| Formula | Space group | Method | Remark | Result |
|---|---|---|---|---|
| CsPb2NpO6 | R3 | r²SCAN shifted to the HSE06 gap + spin-orbit coupling | - | calculated offset of the absorption onset above the band gap 0.05 eV; direct absorption onset at α = 10 μm⁻¹ 3.30 eV; optical absorption coefficient for vertical transitions at a wavelength of 589 nm 0.00 per μm; ideal solar cell efficiency η (thickness L = 0.5 μm, direct absorption) 18.7 % |
| Na3PaTi2S6 | C2/m | r²SCAN shifted to the HSE06 gap | - | calculated offset of the absorption onset above the band gap 0.06 eV; direct absorption onset at α = 10 μm⁻¹ 1.40 eV; optical absorption coefficient for vertical transitions at a wavelength of 589 nm 36 per μm; ideal solar cell efficiency η (thickness L = 0.5 μm, direct absorption) 31.2 % |
| Ba3Ca3As2P4 | P-62m | r²SCAN+rVV10 shifted to the HSE06 gap | - | calculated offset of the absorption onset above the band gap 1.03 eV; direct absorption onset at α = 10 μm⁻¹ 2.11 eV; optical absorption coefficient for vertical transitions at a wavelength of 589 nm 9.7 per μm; ideal solar cell efficiency η (thickness L = 0.5 μm, direct absorption) 9.4 % |
| Tl2BaSnTe4 | I-42m | r²SCAN+rVV10 shifted to the HSE06 gap | - | calculated offset of the absorption onset above the band gap 0.56 eV; direct absorption onset at α = 10 μm⁻¹ 1.72 eV; optical absorption coefficient for vertical transitions at a wavelength of 589 nm 13 per μm; ideal solar cell efficiency η (thickness L = 0.5 μm, direct absorption) 18.3 % |
| PbCuAsS3 | Pmn21 | r²SCAN shifted to the HSE06 gap + spin-orbit coupling | - | calculated offset of the absorption onset above the band gap 0.57 eV; direct absorption onset at α = 10 μm⁻¹ 2.41 eV; optical absorption coefficient for vertical transitions at a wavelength of 589 nm 3.3 per μm; ideal solar cell efficiency η (thickness L = 0.5 μm, direct absorption) 19.3 % |
| Tb4OsCl4 | C2/c | r²SCAN+rVV10 shifted to the HSE06 gap | 4f levels left out | calculated offset of the absorption onset above the band gap 0.28 eV; direct absorption onset at α = 10 μm⁻¹ 1.86 eV; optical absorption coefficient for vertical transitions at a wavelength of 589 nm 15 per μm; ideal solar cell efficiency η (thickness L = 0.5 μm, direct absorption) 26.3 % |
| ordered Cs2Te0.8Se0.2 | I4/m | r²SCAN+rVV10 shifted to the HSE06 gap | - | calculated offset of the absorption onset above the band gap 0.50 eV; direct absorption onset at α = 10 μm⁻¹ 3.48 eV; optical absorption coefficient for vertical transitions at a wavelength of 589 nm 0.00 per μm; ideal solar cell efficiency η (thickness L = 0.5 μm, direct absorption) 2.8 % |
| Ca5Y7Al16Cr2Si2O48 | P1 | r²SCAN+U shifted to the HSE06 gap | - | calculated offset of the absorption onset above the band gap 0.02 eV; direct absorption onset at α = 10 μm⁻¹ 1.67 eV; optical absorption coefficient for vertical transitions at a wavelength of 589 nm 1.7 per μm; ideal solar cell efficiency η (thickness L = 0.5 μm, direct absorption) 25.1 % |
| C4H20I8N2O4Sb2 | P21/c | r²SCAN shifted to the HSE06 gap + spin-orbit coupling | - | calculated offset of the absorption onset above the band gap 0.03 eV; direct absorption onset at α = 10 μm⁻¹ 2.65 eV; optical absorption coefficient for vertical transitions at a wavelength of 589 nm 0.00 per μm; ideal solar cell efficiency η (thickness L = 0.5 μm, direct absorption) 15.4 % |
| delta-Tm2S3 | - | r²SCAN shifted to the HSE06 gap | 4f levels left out | calculated offset of the absorption onset above the band gap 0.79 eV; direct absorption onset at α = 10 μm⁻¹ 3.66 eV; optical absorption coefficient for vertical transitions at a wavelength of 589 nm 0.00 per μm; ideal solar cell efficiency η (thickness L = 0.5 μm, direct absorption) 4.1 % |
| Tl2AgPaTe4 | P2/m | r²SCAN shifted to the HSE06 gap + spin-orbit coupling | - | calculated offset of the absorption onset above the band gap 0.30 eV; direct absorption onset at α = 10 μm⁻¹ 1.59 eV; optical absorption coefficient for vertical transitions at a wavelength of 589 nm 17 per μm; ideal solar cell efficiency η (thickness L = 0.5 μm, direct absorption) 17.0 % |
| RbZnPuSe3 | Cmcm | r²SCAN+rVV10 shifted to the HSE06 gap | - | calculated offset of the absorption onset above the band gap 0.58 eV; direct absorption onset at α = 10 μm⁻¹ 2.76 eV; optical absorption coefficient for vertical transitions at a wavelength of 589 nm 0.00 per μm; ideal solar cell efficiency η (thickness L = 0.5 μm, direct absorption) 9.7 % |
| Ca6As2PI3 | C2/m | r²SCAN+rVV10 shifted to the HSE06 gap | - | calculated offset of the absorption onset above the band gap 0.35 eV; direct absorption onset at α = 10 μm⁻¹ 2.91 eV; optical absorption coefficient for vertical transitions at a wavelength of 589 nm 0.00 per μm; ideal solar cell efficiency η (thickness L = 0.5 μm, direct absorption) 9.1 % |
| CoFeS2 | Aem2 | r²SCAN+rVV10 shifted to the HSE06 gap | - | calculated offset of the absorption onset above the band gap 0.00 eV; direct absorption onset at α = 10 μm⁻¹ 1.92 eV; optical absorption coefficient for vertical transitions at a wavelength of 589 nm 34 per μm; ideal solar cell efficiency η (thickness L = 0.5 μm, direct absorption) 24.9 % |
| In2SnTeO8 | Cmmm | r²SCAN shifted to the HSE06 gap | - | calculated offset of the absorption onset above the band gap 0.72 eV; direct absorption onset at α = 10 μm⁻¹ 4.25 eV; optical absorption coefficient for vertical transitions at a wavelength of 589 nm 0.00 per μm; ideal solar cell efficiency η (thickness L = 0.5 μm, direct absorption) 2.5 % |
| LiScNpS4 | Imma | r²SCAN shifted to the HSE06 gap | - | calculated offset of the absorption onset above the band gap 0.31 eV; direct absorption onset at α = 10 μm⁻¹ 3.47 eV; optical absorption coefficient for vertical transitions at a wavelength of 589 nm 0.00 per μm; ideal solar cell efficiency η (thickness L = 0.5 μm, direct absorption) 6.8 % |
| La3ScS6 | Pnnm | r²SCAN shifted to the HSE06 gap | - | calculated offset of the absorption onset above the band gap 0.79 eV; direct absorption onset at α = 10 μm⁻¹ 3.21 eV; optical absorption coefficient for vertical transitions at a wavelength of 589 nm 0.99 per μm; ideal solar cell efficiency η (thickness L = 0.5 μm, direct absorption) 13.3 % |
| K3Cu3Th2S7 | Cmcm | r²SCAN shifted to the HSE06 gap | - | calculated offset of the absorption onset above the band gap 0.56 eV; direct absorption onset at α = 10 μm⁻¹ 3.66 eV; optical absorption coefficient for vertical transitions at a wavelength of 589 nm 0.00 per μm; ideal solar cell efficiency η (thickness L = 0.5 μm, direct absorption) 6.9 % |
| K2PbNp3S8 | R3m | r²SCAN+rVV10 shifted to the HSE06 gap | - | calculated offset of the absorption onset above the band gap 0.05 eV; direct absorption onset at α = 10 μm⁻¹ 2.73 eV; optical absorption coefficient for vertical transitions at a wavelength of 589 nm 0.00 per μm; ideal solar cell efficiency η (thickness L = 0.5 μm, direct absorption) 15.5 % |
| PaRhSbH | P3m1 | r²SCAN shifted to the HSE06 gap | - | calculated offset of the absorption onset above the band gap 0.27 eV; direct absorption onset at α = 10 μm⁻¹ 0.90 eV; optical absorption coefficient for vertical transitions at a wavelength of 589 nm 67 per μm; ideal solar cell efficiency η (thickness L = 0.5 μm, direct absorption) 13.6 % |
| Tl3NpSb2Se6 | C2/m | r²SCAN+rVV10 shifted to the HSE06 gap | - | calculated offset of the absorption onset above the band gap 0.63 eV; direct absorption onset at α = 10 μm⁻¹ 2.08 eV; optical absorption coefficient for vertical transitions at a wavelength of 589 nm 11 per μm; ideal solar cell efficiency η (thickness L = 0.5 μm, direct absorption) 16.4 % |
| La2HfN2Te2 | I4/mmm | r²SCAN shifted to the HSE06 gap | - | calculated offset of the absorption onset above the band gap 0.44 eV; direct absorption onset at α = 10 μm⁻¹ 2.23 eV; optical absorption coefficient for vertical transitions at a wavelength of 589 nm 7.8 per μm; ideal solar cell efficiency η (thickness L = 0.5 μm, direct absorption) 23.4 % |
| RbNaPuS3 | P21/m | r²SCAN+rVV10 shifted to the HSE06 gap | - | calculated offset of the absorption onset above the band gap 0.06 eV; optical absorption coefficient for vertical transitions at a wavelength of 589 nm 6.7 per μm; ideal solar cell efficiency η (thickness L = 0.5 μm, direct absorption) 28.4 % |
| RhRuF6 | R-3 | r²SCAN shifted to the HSE06 gap | - | calculated offset of the absorption onset above the band gap 0.12 eV; direct absorption onset at α = 10 μm⁻¹ 2.68 eV; optical absorption coefficient for vertical transitions at a wavelength of 589 nm 0.00 per μm; ideal solar cell efficiency η (thickness L = 0.5 μm, direct absorption) 8.9 % |